At the r2SCAN level, TiIr2Zn (Fm-3m) shows a bare intraband plasma frequency ħω_p of 1.61 eV, a lowest plasmon frequency of 15.37 eV, a solar absorptivity of the opaque material of 44 %, a visible transmittance T_vis at a film thickness of 10 nm of 18 % and a mean imaginary dielectric constant ε₂ due to interband transitions at wavelengths of 800 to 2500 nm of 28. At the r2SCAN level, monoclinic Ag8InSn2 (C2/m) shows a bare intraband plasma frequency ħω_p of 5.36 eV, a smallest principal value of unscreened ħω_p of 5.12 eV, a lowest plasmon frequency of 8.99 eV, a plasmonic FOM (−Re ε/Im ε) at 633 nm of 0.64, a solar absorptivity of the opaque material of 28 % and a visible transmittance T_vis at a film thickness of 10 nm of 23 %. According to r2SCAN+rVV10, AgTe3 (I4/mmm) has a bare intraband plasma frequency ħω_p of 6.44 eV, a smallest principal value of unscreened ħω_p of 3.62 eV, a plasmonic FOM (−Re ε/Im ε) at 633 nm of 0.42, a solar absorptivity of the opaque material of 22 %, a visible transmittance T_vis at a film thickness of 10 nm of 17 % and a mean imaginary dielectric constant ε₂ due to interband transitions at wavelengths of 800 to 2500 nm of 26. At the r2SCAN+rVV10 level, tetragonal InSn3Se4 (P4/mmm) shows a bare intraband plasma frequency ħω_p of 2.93 eV, a smallest principal value of unscreened ħω_p of 2.10 eV, a lowest plasmon frequency of 7.13 eV, a solar absorptivity of the opaque material of 44 %, a visible transmittance T_vis at a film thickness of 10 nm of 14 % and a spectral width of the hyperbolic regime of 0.03 eV. At the r2SCAN level, TiNb5 (Cmmm) shows a bare intraband plasma frequency ħω_p of 6.40 eV, a smallest principal value of unscreened ħω_p of 5.62 eV, a lowest plasmon frequency of 10.52 eV, a plasmonic FOM (−Re ε/Im ε) at 633 nm of 0.29, a solar absorptivity of the opaque material of 31 % and a visible transmittance T_vis at a film thickness of 10 nm of 25 %. At the r2SCAN level, InSnO2 (R-3m) shows a bare intraband plasma frequency ħω_p of 5.76 eV, a smallest principal value of unscreened ħω_p of 1.73 eV, a lowest plasmon frequency of 15.23 eV, a plasmonic FOM (−Re ε/Im ε) at 633 nm of 3.2 and a solar absorptivity of the opaque material of 39 %. At the r2SCAN level, orthorhombic YSn5 (Pmmn) shows a bare intraband plasma frequency ħω_p of 4.84 eV, a smallest principal value of unscreened ħω_p of 4.05 eV, a lowest plasmon frequency of 13.79 eV, a plasmonic FOM (−Re ε/Im ε) at 633 nm of 0.57, a solar absorptivity of the opaque material of 25 % and a visible transmittance T_vis at a film thickness of 10 nm of 10 %. At the r2SCAN+rVV10 level, rhombohedral LaZrSb2 (R-3m) shows a bare intraband plasma frequency ħω_p of 3.73 eV, a smallest principal value of unscreened ħω_p of 3.64 eV, a lowest plasmon frequency of 14.96 eV, a solar absorptivity of the opaque material of 56 %, a visible transmittance T_vis at a film thickness of 10 nm of 34 % and a spectral width of the hyperbolic regime of 0.00 eV. According to r2SCAN, monoclinic Hf2Zr2C3 (C2/m) has a bare intraband plasma frequency ħω_p of 3.71 eV, a smallest principal value of unscreened ħω_p of 2.73 eV, a lowest plasmon frequency of 16.63 eV, a solar absorptivity of the opaque material of 53 %, a visible transmittance T_vis at a film thickness of 10 nm of 34 % and a spectral width of the hyperbolic regime of 0.00 eV. At the r2SCAN level, Zr6RuZn5 (Cmmm) shows a bare intraband plasma frequency ħω_p of 1.63 eV, a smallest principal value of unscreened ħω_p of 1.39 eV, a lowest plasmon frequency of 15.13 eV, a solar absorptivity of the opaque material of 43 %, a visible transmittance T_vis at a film thickness of 10 nm of 18 % and a spectral width of the hyperbolic regime of 0.00 eV. At the r2SCAN level, tetragonal CaCu3Ga4 (P4/mmm) shows a bare intraband plasma frequency ħω_p of 7.05 eV, a smallest principal value of unscreened ħω_p of 5.15 eV, a lowest plasmon frequency of 13.40 eV, a plasmonic FOM (−Re ε/Im ε) at 633 nm of 0.80, a solar absorptivity of the opaque material of 24 % and a visible transmittance T_vis at a film thickness of 10 nm of 26 %. According to r2SCAN, PdCu3Au3 (R-3) has a bare intraband plasma frequency ħω_p of 7.05 eV, a smallest principal value of unscreened ħω_p of 6.98 eV, a plasmonic FOM (−Re ε/Im ε) at 633 nm of 0.65, a solar absorptivity of the opaque material of 28 %, a visible transmittance T_vis at a film thickness of 10 nm of 34 % and a spectral width of the hyperbolic regime of 0.00 eV. At the r2SCAN level, orthorhombic Ca3Ni2As3 (Cmcm) shows a bare intraband plasma frequency ħω_p of 3.37 eV, a smallest principal value of unscreened ħω_p of 2.19 eV, a lowest plasmon frequency of 14.94 eV, a solar absorptivity of the opaque material of 58 %, a visible transmittance T_vis at a film thickness of 10 nm of 52 % and a spectral width of the hyperbolic regime of 0.00 eV. At the r2SCAN level, orthorhombic Sc2NiP (Amm2) shows a bare intraband plasma frequency ħω_p of 2.99 eV, a smallest principal value of unscreened ħω_p of 2.06 eV, a lowest plasmon frequency of 16.40 eV, a solar absorptivity of the opaque material of 50 %, a visible transmittance T_vis at a film thickness of 10 nm of 25 % and a spectral width of the hyperbolic regime of 0.06 eV. At the r2SCAN level, tetragonal IrCuIn4 (I4/mcm) shows a bare intraband plasma frequency ħω_p of 5.00 eV, a smallest principal value of unscreened ħω_p of 4.38 eV, a lowest plasmon frequency of 12.44 eV, a plasmonic FOM (−Re ε/Im ε) at 633 nm of 0.52, a solar absorptivity of the opaque material of 35 % and a visible transmittance T_vis at a film thickness of 10 nm of 35 %. According to r2SCAN, tetragonal CaPt4Sn2 (P4_2/mnm) has a bare intraband plasma frequency ħω_p of 3.90 eV, a smallest principal value of unscreened ħω_p of 3.09 eV, a lowest plasmon frequency of 12.65 eV, a plasmonic FOM (−Re ε/Im ε) at 633 nm of 0.21, a solar absorptivity of the opaque material of 42 % and a visible transmittance T_vis at a film thickness of 10 nm of 26 %.